Calculated properties

wurtzite beryllium oxide in No. 186, defect pair of hydrogen in an interstitial position and a beryllium vacancy / HSE06 hybrid DFT / metastable (3-/2-) defect level above the top of the valence band: 6.04 eV / metastable (3-/2-) defect level below the bottom of the conduction band: 3.54 eV
zinc blende gallium phosphide in No. 216, defect pair of a phosphorus vacancy and nitrogen substituting for phosphorus / HSE06 hybrid DFT (remark: N_P–v_P can rearrange into a lower defect) / metastable (2+/3+) defect level above the top of the valence band: 0.31 eV / metastable (2+/3+) defect level below the bottom of the conduction band: 1.93 eV / metastable (+/2+) defect level above the top of the valence band: 0.09 eV / metastable (+/2+) defect level below the bottom of the conduction band: 2.15 eV / metastable (0/+) defect level above the top of the valence band: 1.18 eV / metastable donor ionization energy (0/+): 1.05 eV
alpha-alumina, defect pair of an oxygen self-interstitial and carbon substituting for aluminum / HSE06 hybrid DFT / metastable (0/+) defect level above the top of the valence band: 3.04 eV / metastable donor ionization energy (0/+): 5.07 eV / metastable acceptor ionization energy (-/0): 2.93 eV / metastable (-/0) defect level below the bottom of the conduction band: 5.18 eV / metastable (2-/-) defect level above the top of the valence band: 6.14 eV / metastable (2-/-) defect level below the bottom of the conduction band: 1.97 eV
hexagonal lanthanum oxide, lanthanum vacancy / PBE0 / metastable (3-/2-) defect level above the top of the valence band: 1.36 eV
HfZrO4 in Pc, interstitial O, an ordered alloy / HSE06 hybrid DFT / metastable (0/+) defect level above the top of the valence band: 0.80 eV / metastable donor ionization energy (0/+): 4.78 eV / metastable acceptor ionization energy (-/0): 2.89 eV / metastable (-/0) defect level below the bottom of the conduction band: 2.69 eV / metastable (2-/-) defect level above the top of the valence band: 1.74 eV / metastable (2-/-) defect level below the bottom of the conduction band: 3.85 eV
baddeleyite (zirconia), defect pair of fluorine in an interstitial position and carbon substituting for oxygen / HSE06 hybrid DFT (remark: C_O–F_i(-1) can rearrange into a lower defect; the host may rearrange around C_O–F_i(-1); C_O–F_i can rearrange into a lower defect) / metastable (2-/-) defect level above the top of the valence band: 4.60 eV / metastable (2-/-) defect level below the bottom of the conduction band: 0.61 eV
cubic gallium antimonide, defect pair of an antimony vacancy and silicon substituting for antimony / HSE06 hybrid DFT (remark: Si_Sb–v_Sb can rearrange into a lower defect) / metastable (+/2+) defect level above the top of the valence band: 0.24 eV / metastable (+/2+) defect level below the bottom of the conduction band: 0.52 eV / metastable acceptor ionization energy (-/0): 0.67 eV / metastable (-/0) defect level below the bottom of the conduction band: 0.09 eV
zinc telluride (ZnTe) in No. 216, defect pair of phosphorus substituting for tellurium and nitrogen substituting for tellurium / HSE06 hybrid DFT (remark: the host may rearrange around N_Te–P_Te(+2); a lower state of N_Te–P_Te(+1) may be missing) / metastable (+/2+) defect level above the top of the valence band: 0.58 eV / metastable (+/2+) defect level below the bottom of the conduction band: 1.65 eV
4H-SiC in P63mc, O on C's site next to S on C's site / r2SCAN meta-GGA (remark: O_C–S_C(+4) may not be converged) / metastable (3+/4+) defect level above the top of the valence band: 0.62 eV
beta-silicon nitride, defect pair of hydrogen in an interstitial position and carbon substituting for silicon / HSE06 hybrid DFT / metastable (3-/2-) defect level above the top of the valence band: 4.16 eV / metastable (3-/2-) defect level below the bottom of the conduction band: 1.62 eV
hafnium silicate (HfSiO₄) in No. 141, oxygen–hafnium divacancy / r2SCAN meta-GGA (remark: the host may rearrange around v_Hf–v_O(+2)) / metastable (+/2+) defect level above the top of the valence band: 0.20 eV
w-aluminum nitride, defect pair of oxygen substituting for nitrogen and germanium substituting for aluminum / HSE06 hybrid DFT / metastable (2-/-) defect level above the top of the valence band: 5.22 eV / metastable (2-/-) defect level below the bottom of the conduction band: 0.37 eV
tetragonal rutile tin dioxide, defect pair of a tin vacancy and tantalum substituting for tin / r2SCAN meta-GGA (remark: the host may rearrange around Ta_Sn–v_Sn(0); Ta_Sn–v_Sn can rearrange into a lower defect) / metastable acceptor ionization energy (-/0): 0.99 eV
beta-Ga2O3 in C2/m, N on O's site next to interstitial Ga / r2SCAN meta-GGA (remark: N_O–Ga_i(+4) may not be converged) / metastable (3+/4+) defect level above the top of the valence band: -0.14 eV
monoclinic hafnium oxide in No. 14, defect pair of hydrogen in an interstitial position and indium substituting for hafnium / r2SCAN meta-GGA / metastable acceptor ionization energy (-/0): 4.75 eV / metastable (2-/-) defect level above the top of the valence band: 2.35 eV